Task: estimate the r2SCAN+rVV10 result for α-tin monoxide.
Answer: exfoliation energy 30.7 meV Å⁻²

Task: estimate the r2SCAN+rVV10 result for monoclinic PbIn2Br2Cl2 [C2/m, No. 12].
Answer: exfoliation energy 15.8 meV Å⁻², exfoliation energy per atom 81 meV atom⁻¹ and exfoliation energy without layer relaxation 19.2 meV Å⁻²

Task: estimate the r2SCAN+rVV10 result for monoclinic cobalt manganese telluride Co2MnTe6 [C2/m, No. 12].
Answer: exfoliation energy 26.7 meV Å⁻², exfoliation energy per atom 107 meV atom⁻¹, exfoliation energy relative to a lower-energy bulk stacking 28.8 meV Å⁻², density of states D(EF) of the free-standing layer 0.30 per eV per atom and work function of the layer 5.10 eV

Q: What does r2SCAN+rVV10 give for TlNbOBr4 [C2]?
A: The exfoliation energy is 15.3 meV Å⁻², the exfoliation energy per atom is 66 meV atom⁻¹ and the IE (monolayer) is 6.92 eV.

Q: What does r2SCAN+D4 give for tetragonal zirconium niobium telluride ZrNbTe [P4/nmm, No. 129]?
A: The exfoliation energy is 21.4 meV Å⁻².

Task: estimate the r2SCAN+U+rVV10 result for rhombohedral lead titanate [R-3, No. 148].
Answer: exfoliation energy 17.15 meV Å⁻²

Q: What does r2SCAN+rVV10 give for triclinic Ho2Te5O13 [P-1, No. 2] (remark: 4f levels left out)?
A: The exfoliation energy is 48.0 meV Å⁻², the isolated-layer ionization energy IE (work function if metallic) is 5.82 eV, the theoretical monolayer Eg,dir − Eg is 0.04 eV, the theoretical Eg(monolayer) − Eg(bulk) is 0.19 eV and the vacuum level difference across the freestanding monolayer is 0.00 eV.

Q: What does r2SCAN+rVV10 give for MnNb2Se6 [C2/m]?
A: The exfoliation energy is 21.8 meV Å⁻², the exfoliation energy per atom is 77 meV atom⁻¹, the work function of the layer is 5.24 eV, the layer thickness between outermost atomic planes is 3.86 Å and the interlayer distance in the bulk crystal is 6.30 Å.